crystal  space group  theory  result
Ba4Au2AsP  No. 10  DFT-HSE06  volume of the unit cell 306.4 Å³; number of formula units Z 1
niobium silver germanide NbAgGe2  No. 129  LAK  volume of the unit cell 141.6 Å³; number of atoms in the cell 8; volume per atom 17.70 Å³